DFT results

CaV4O8 [C2/m] was studied in r²SCAN + SOC, where its magnetic anisotropy constant equals 0.0052 MJ/m³, its magnetic anisotropy energy equals 0.0013 meV per magnetic atom and its spin magnetisation equals 0.42 T.